formula	space group	method	result
tetragonal Na2NiCoAs2	P-4m2, tetragonal	DFT-PBE	cell volume V 108.8 Å³; number of atoms in the cell 6
monoclinic B2SeS	P2/m, monoclinic	r2SCAN+rVV10	cell volume V 119.9 Å³; number of formula units Z 2; volume per atom 14.99 Å³
tetragonal Y3Au2Ge	P4/mmm, tetragonal	BLYP	cell volume V 146.7 Å³; number of atoms in the cell 6
rhombohedral Fe4Ni3	R3m, rhombohedral	PET-OMat-S (machine-learned potential)	cell volume V (hexagonal axes) 235.5 Å³; number of atoms in the cell 21; volume per atom 11.21 Å³
monoclinic ScAlO3	C2/m, monoclinic	DFT-r2SCAN	cell volume V 224.6 Å³; number of atoms in the cell 20
tetragonal UFe2Si2	I4/mmm, tetragonal	DFT-PBE	cell volume V 145.1 Å³; number of formula units Z 2; volume per atom 14.51 Å³
Co2Cu3	Immm	MACE-MPA-0 (machine-learned potential)	cell volume V (10 atoms) 115.5 Å³
trigonal HfZrNb2N4	P3m1, trigonal	DFT-r2SCAN	cell volume V 89.73 Å³; number of formula units Z 1; volume per atom 11.22 Å³
orthorhombic Ga6P5As	Pmm2, orthorhombic	GFN1-xTB (tight binding)	cell volume V (Z = 1) 272.9 Å³
tetragonal Cr4IrRhSi2	P-4m2, tetragonal	PET-OMat-S (machine-learned potential)	cell volume V (Z = 1) 101.2 Å³
3C-SiC	F-43m, cubic	PW91	cell volume V (8 atoms) 84.33 Å³
tetragonal Rh4Ti3Te4	I-42m, tetragonal	r2SCAN+rVV10	cell volume V (22 atoms) 449.7 Å³; volume per atom 20.44 Å³
tetragonal Cs2AuPBr6	P4/mmm, tetragonal	SevenNet-l3i5 (machine-learned potential)	cell volume V (10 atoms) 328.9 Å³
rhombohedral Hf2TaN2	R-3m, rhombohedral	r2SCAN+rVV10	cell volume V (hexagonal axes, Z = 3) 199.3 Å³
tetragonal SrZnIn2Sn	I4mm, tetragonal	DFT (LDA)	cell volume V (Z = 2) 249.2 Å³
rhombohedral PbReF6	R-3m, rhombohedral	DFT-HSE06	cell volume V (hexagonal axes, 24 atoms) 341.5 Å³